indium aluminum arsenide InAl₃As₄ (Pmm2); GFN1-xTB (tight binding); unit cell volume: 180.7 Å³; number of atoms in the cell: 8
manganese silicide Mn₅Si (C2/m); r2SCAN; unit cell volume: 150.4 Å³; number of atoms in the cell: 12; volume per atom: 12.53 Å³
HgCu₂SiS₄ (I4̄2m); HSE06; unit cell volume (16 atoms): 312.1 Å³
SrBaDySbO6 (F-43m); MACE-MPA-0 (machine-learned potential); unit cell volume (Z = 4): 604.4 Å³
magnesium calcium sulfide MgCa₂S₃ (Immm); r2SCAN; unit cell volume: 255.7 Å³; number of atoms in the cell: 12
magnesium cadmium zinc oxide Mg₂Cd₂Zn₃O₇ (R3m); BLYP+D3; unit cell volume (hexagonal axes): 579.7 Å³; number of atoms in the cell: 42
nickel(IV) oxide (P6₃mc); r²SCAN+rVV10; unit cell volume (Z = 2): 57.77 Å³
3C-metallic silver; MS-PBEl; unit cell volume: 68.70 Å³; number of atoms in the cell: 4